Simulation summary

Within r2SCAN+U shifted to the HSE06 gap, MgCoP4O12 (C2/c) is found to have a direct absorption edge (α = 1 μm⁻¹) of 5.70 eV, a computed energy difference ΔE (absorption onset minus band gap) of 0.72 eV, a direct absorption edge (α = 10 μm⁻¹) of 8.86 eV, a coefficient of direct absorption for 589 nm light of 0.00 per μm and a limiting efficiency of a 0.5-micrometre-thick solar cell based on the direct absorption spectrum of 0.0 %.
ZnAu2(SO4)4 (Fdd2) was studied in r2SCAN shifted to the HSE06 gap, where its direct absorption edge (α = 1 μm⁻¹) equals 3.70 eV, its computed energy difference ΔE (absorption onset minus band gap) equals 0.12 eV, its direct absorption edge (α = 10 μm⁻¹) equals 3.79 eV, its coefficient of direct absorption for 589 nm light equals 0.00 per μm and its limiting efficiency of a 0.5-micrometre-thick solar cell based on the direct absorption spectrum equals 0.6 %.
BaV2F6 (P-31m) was studied in r2SCAN+U shifted to the HSE06 gap, where its direct absorption edge (α = 1 μm⁻¹) equals 5.01 eV, its computed energy difference ΔE (absorption onset minus band gap) equals 1.57 eV, its direct absorption edge (α = 10 μm⁻¹) equals 5.98 eV, its coefficient of direct absorption for 589 nm light equals 0.00 per μm and its limiting efficiency of a 0.5-micrometre-thick solar cell based on the direct absorption spectrum equals 0.0 %.
Within r2SCAN shifted to the HSE06 gap + spin-orbit coupling, PbAlF5 (I4/m) is found to have a direct absorption edge (α = 1 μm⁻¹) of 6.39 eV, a computed energy difference ΔE (absorption onset minus band gap) of 0.10 eV, a direct absorption edge (α = 10 μm⁻¹) of 6.55 eV, a coefficient of direct absorption for 589 nm light of 0.00 per μm and a limiting efficiency of a 0.5-micrometre-thick solar cell based on the direct absorption spectrum of 0.0 %.